Simulation summary

Task: estimate the MACE-MPA-0 (machine-learned potential) result for an isolated sheet of ZrNI (zirconium nitride iodide).
Answer: mean in-plane Young's modulus of the sheet 106.9 N/m